EAM (force field) gives Cu3Al (No. 194) a conventional cell volume (Z = 2) of 92.59 Å³ and a volume per atom of 11.57 Å³.
r2SCAN gives cubic KCdF3 (Pm-3m) a conventional cell volume of 84.35 Å³ and a number of atoms in the cell of 5.
r2SCAN gives SrPt2AuGa2 (No. 65) a conventional cell volume (12 atoms) of 230.2 Å³.
r2SCAN+D4 predicts that P3N3Br8Cl2 (Cm) has a conventional cell volume of 953.6 Å³ and a number of atoms in the cell of 32.